Q: What does r2SCAN give for MgRh2Ir (Cmmm)?
A: The bulk modulus is 227 GPa.

Task: estimate the r2SCAN+rVV10 result for monoclinic HgSn3SbAs (P2_1/m).
Answer: bulk modulus 54 GPa

Task: estimate the r2SCAN result for triclinic Ni3CoO7 (P-1).
Answer: bulk modulus 209 GPa

Q: What does r2SCAN+rVV10 give for monoclinic CsTi9N12 (C2/m)?
A: The bulk modulus is 103 GPa.